First-principles data

Calculations on CrVO3 [#155] (start: r²SCAN) with spin-polarised G0W0 from r2SCAN (with PBEsol+U's spin-orbit coupling added) yield a splitting of the conduction edge between the spins by G0W0 from r2SCAN with spin-orbit coupling of 0.00 eV and a margin from the conduction edge up to the lowest empty d level by G0W0 from r2SCAN with spin-orbit coupling of 0.00 eV.